DFT results

Ba2MgAs2 in Ibam was studied in r2SCAN+rVV10, where its hole mass (along c) equals 0.31 m_e, its hole mass (along b) equals 0.41 m_e and its hole mass (along a) equals 1.0 m_e. Cu2ZnGeSe2S2 in Pmn2_1 was studied in r2SCAN meta-GGA, where its hole mass (along a) equals 0.30 m_e, its hole mass (along c) equals 1.6 m_e and its hole mass (along b) equals 1.8 m_e. KGaTe3 in P1 was studied in r2SCAN+rVV10, where its hole mass (at 6° from c) equals 1.1 m_e, its hole mass (at 6° from the normal to the bc plane) equals 2.4 m_e and its hole mass (at 7° from the normal to the ac plane) equals 11 m_e. Within r2SCAN+rVV10, FrLuHgS3 in Cmcm is found to have a hole mass (along a) of 0.41 m_e, a hole mass (along c) of 1.4 m_e and a hole mass (along b) of 17 m_e. Within r2SCAN+rVV10, C4H14CdCl2N2O5S in P2_1 is found to have a hole mass (along b) of 1.6 m_e. Within r2SCAN+rVV10, C26H32N2O13 in C2 is found to have a hole mass (along b) of 5.2 m_e. Within r2SCAN meta-GGA, SrY2H8 in Immm is found to have a hole mass (along a) of 0.17 m_e, a hole mass (along b) of 0.23 m_e and a hole mass (along c) of 0.67 m_e. C3H8N2O6Zn in P2_12_12_1 was studied in r2SCAN+rVV10, where its hole mass (along a) equals 4.0 m_e, its hole mass (along b) equals 4.0 m_e and its hole mass (along c) equals 7.7 m_e. Within r2SCAN+U, HgCdNiF6 in P-31c is found to have a hole mass (in the ab plane) of 16 m_e and a hole mass (along c) of 12 m_e. Within r2SCAN+U, MnOsSb2O6 in P2_1/c is found to have a hole mass (at 22° from the normal to the bc plane) of 1.1 m_e, a hole mass (at 3° from [10−1]) of 1.9 m_e and a hole mass (along b) of 3.5 m_e. Within r2SCAN+rVV10, C10H10Br2Cl6N2Sn in P21/c is found to have a hole mass (along b) of 8.6 m_e, a hole mass (at 4° from c) of 14 m_e and a hole mass (at 4° from the normal to the bc plane) of 16 m_e. ScInGeBr6 in P312 was studied in r2SCAN+rVV10, where its hole mass (in the ab plane) equals 1.1 m_e and its hole mass (along c) equals 3.3 m_e. Ag2InAsTe4 in I-4 was studied in r2SCAN+rVV10, where its hole mass (in the ab plane) equals 0.67 m_e and its hole mass (along c) equals 1.3 m_e. Within r2SCAN+rVV10, RbGe3As3 in Pnma is found to have a hole mass (along c) of 0.60 m_e, a hole mass (along b) of 0.68 m_e and a hole mass (along a) of 2.0 m_e. KNa2YBr6 in R3 was studied in r2SCAN+rVV10, where its hole mass (in the ab plane) equals 18 m_e and its hole mass (along c) equals 13 m_e. Ca7CoN6 in Pbcn was studied in r2SCAN meta-GGA, where its hole mass (along c) equals 3.5 m_e and its hole mass (along a) equals 26 m_e. Within r2SCAN+rVV10, Rb3K2CuSb2 in R-3m is found to have a hole mass (in the ab plane) of 3.1 m_e and a hole mass (along c) of 1.4 m_e. BiTeO4 in C2 was studied in r2SCAN meta-GGA, where its hole mass (along a) equals 0.73 m_e, its hole mass (along b) equals 2.2 m_e and its hole mass (normal to the ab plane) equals 3.9 m_e. Within r2SCAN+rVV10, C3H3CuN2 in P21/c is found to have a hole mass (along b) of 1.9 m_e, a hole mass (at 12° from c) of 7.4 m_e and a hole mass (at 12° from the normal to the bc plane) of 24 m_e. C8H10N2O3 in Cc was studied in r2SCAN+rVV10, where its hole mass (at 12° from the normal to the bc plane) equals 3.0 m_e, its hole mass (along b) equals 11 m_e and its hole mass (at 12° from c) equals 20 m_e. CuScSb2S5 in Cmc2_1 was studied in r2SCAN+rVV10, where its hole mass (along a) equals 0.49 m_e, its hole mass (along c) equals 1.4 m_e and its hole mass (along b) equals 17 m_e. Within r2SCAN+rVV10, CsNa2BSe3 in Pmmn is found to have a hole mass (along a) of 0.64 m_e, a hole mass (along c) of 0.88 m_e and a hole mass (along b) of 9.2 m_e. Within r2SCAN+rVV10, In2GaPuI6 in R3 is found to have a hole mass (in the ab plane) of 0.93 m_e and a hole mass (along c) of 2.0 m_e. C4H2CsN3O4 in P21/c was studied in r2SCAN+rVV10, where its hole mass (along b) equals 4.6 m_e and its hole mass (along [101]) equals 18 m_e. Within r2SCAN+rVV10, Rb2KInBr4 in P2/m is found to have a hole mass (along c) of 2.9 m_e, a hole mass (along b) of 4.2 m_e and a hole mass (normal to the bc plane) of 7.8 m_e. InGeF3 in Cm was studied in r2SCAN+rVV10, where its hole mass (at 6° from a) equals 0.45 m_e, its hole mass (at 6° from the normal to the ab plane) equals 1.2 m_e and its hole mass (along b) equals 3.1 m_e. Na3YNp2S6 in C2/m was studied in r2SCAN meta-GGA, where its hole mass (along b) equals 0.92 m_e, its hole mass (along a) equals 0.96 m_e and its hole mass (normal to the ab plane) equals 25 m_e. K7SrBi2B15O30 in R32 was studied in r2SCAN meta-GGA, where its hole mass (in the ab plane) equals 1.5 m_e and its hole mass (along c) equals 1.7 m_e. Within r2SCAN+rVV10, (H3O)2SnCl6·8H2O in P21/c is found to have a hole mass (along b) of 3.4 m_e. Ba2Ag2NpS5 in C2/m was studied in r2SCAN+rVV10, where its hole mass (along b) equals 0.53 m_e, its hole mass (at 4° from c) equals 1.8 m_e and its hole mass (at 4° from the normal to the bc plane) equals 2.5 m_e. C16H8O10V2 in I4_122 was studied in r2SCAN+rVV10, where its hole mass (in the ab plane) equals 18 m_e and its hole mass (along c) equals 6.7 m_e. Within r2SCAN+rVV10, C10H12N2O3S in P-1 is found to have a hole mass (at 5° from b) of 3.7 m_e and a hole mass (at 5° from the normal to the bc plane) of 28 m_e.